First-principles data

ScCl3 [R-3], electrons by r2SCAN+SOC (remark: The electrons are so heavy that they may hop rather than move in bands, which the calculation assumes) → S (600 K, doping 1e+18 cm⁻³) -848 μV K⁻¹, S (600 K, doping 1e+19 cm⁻³) -649 μV K⁻¹, S (600 K, doping 1e+20 cm⁻³) -451 μV K⁻¹, S (600 K, doping 1e+21 cm⁻³) -250 μV K⁻¹